Calculated properties

Crystal  Space group  Theory  Result
L12 ScIn<sub>3</sub>  -  PBEsol  unit cell volume 87.27 Å³; number of formula units Z 1
YTiRuAg  #99  r2SCAN  unit cell volume (Z = 1) 74.58 Å³